MgPd₆Re [I4mm] by r²SCAN => cell volume 239.5 Å³, number of formula units Z 2